First-principles data

Crystal, Symmetry, Method, Volume [Å³/atom]
LaSH, P63/mmc, DFT-HSE06, 17.9
orthorhombic In4NP3, Pmm2, r2SCAN+SOC, 22.8
triclinic C14H34B18CoOS4, P1, r2SCAN+rVV10, 9.4
FeAlBP3O12, P63, r2SCAN+U, 11.1